Computed values

According to r²SCAN+rVV10 and r²SCAN, α-beryllium iodide has a Fröhlich coupling constant α for electrons of 0.834, an Eb (electron polaron) of 48 meV, a polaron-renormalized electron effective mass of 0.99 m_e and a mean longitudinal optical phonon energy of 56 meV.
According to r²SCAN, Ca11Al14O32 (space group C2) has a Fröhlich coupling constant α for electrons of 2.49, an Eb (electron polaron) of 172 meV, a polaron-renormalized electron effective mass of 0.90 m_e and a mean longitudinal optical phonon energy of 67 meV.
At the r²SCAN level, Ca2Ta2O7 (space group Cmc21) shows a Fröhlich coupling constant α for electrons of 3.08, an Eb (electron polaron) of 209 meV, a polaron-renormalized electron effective mass of 1.6 m_e and a mean longitudinal optical phonon energy of 66 meV.
At the r²SCAN+rVV10 and r²SCAN level, cubic BaSrAuP (space group F-43m, #216) shows a Fröhlich coupling constant α for electrons of 0.354, an Eb (electron polaron) of 9.6 meV, a polaron-renormalized electron effective mass of 0.18 m_e and a mean longitudinal optical phonon energy of 27 meV.
At the r²SCAN level, cubic KY3F10 (space group Fm-3m, #225) shows a Fröhlich coupling constant α for electrons of 5.80, a valence-band Fröhlich constant of 16.1 and a mean longitudinal optical phonon energy of 49 meV.
According to r²SCAN, cubic cesium aluminate (space group Fd-3m, #227) has a Fröhlich coupling constant α for electrons of 2.90, an Eb (electron polaron) of 112 meV, a polaron-renormalized electron effective mass of 0.64 m_e, a valence-band Fröhlich constant of 7.35 and a mean longitudinal optical phonon energy of 37 meV.
According to r²SCAN, rhombohedral CaBi2HfO6 (space group R3, #146) has a Fröhlich coupling constant α for electrons of 2.56, an Eb (electron polaron) of 149 meV, a polaron-renormalized electron effective mass of 1.5 m_e and a mean longitudinal optical phonon energy of 56 meV.
At the r²SCAN level, LaGaTiO5 (space group C2/c) shows a Fröhlich coupling constant α for electrons of 3.48, an Eb (electron polaron) of 249 meV, a valence-band Fröhlich constant of 4.55, a polaron binding energy Ep (holes) of 331 meV and a mean longitudinal optical phonon energy of 68 meV.
At the r²SCAN level, monoclinic magnesium tetraphosphide (space group P2_1/c, #14) shows a Fröhlich coupling constant α for electrons of 0.406, an Eb (electron polaron) of 12 meV, a polaron-renormalized electron effective mass of 0.47 m_e, a valence-band Fröhlich constant of 0.420, a polaron binding energy Ep (holes) of 12 meV and a hole polaron effective mass of 0.46 m_e.
At the r²SCAN level, monoclinic KLiZnO2 (space group C2/m, #12) shows a Fröhlich coupling constant α for electrons of 2.21, an Eb (electron polaron) of 118 meV, a polaron-renormalized electron effective mass of 0.62 m_e, a valence-band Fröhlich constant of 5.26, a polaron binding energy Ep (holes) of 295 meV and a mean longitudinal optical phonon energy of 52 meV.
At the r²SCAN level, LiAsF6·H2O (space group Imma) shows a Fröhlich coupling constant α for electrons of 4.60, an Eb (electron polaron) of 290 meV, a polaron-renormalized electron effective mass of 3.1 m_e, a valence-band Fröhlich constant of 13.7 and a mean longitudinal optical phonon energy of 59 meV.
At the r²SCAN+rVV10 and r²SCAN level, tetragonal AuScTe2 (space group P-42_1m, #113) shows a Fröhlich coupling constant α for electrons of 0.342, an Eb (electron polaron) of 7.7 meV, a polaron-renormalized electron effective mass of 0.42 m_e, a valence-band Fröhlich constant of 0.283, a polaron binding energy Ep (holes) of 6.2 meV and a hole polaron effective mass of 0.31 m_e.
According to r²SCAN, KCuO2 (space group Cmcm) has a Fröhlich coupling constant α for electrons of 3.56, an Eb (electron polaron) of 138 meV, a polaron-renormalized electron effective mass of 4.1 m_e, a valence-band Fröhlich constant of 5.30, a polaron binding energy Ep (holes) of 208 meV and a mean longitudinal optical phonon energy of 38 meV.
At the r²SCAN level, ferroelectric LiTaO3 (space group R3c) shows a Fröhlich coupling constant α for electrons of 3.09, an Eb (electron polaron) of 269 meV, a polaron-renormalized electron effective mass of 3.1 m_e and a mean longitudinal optical phonon energy of 83 meV.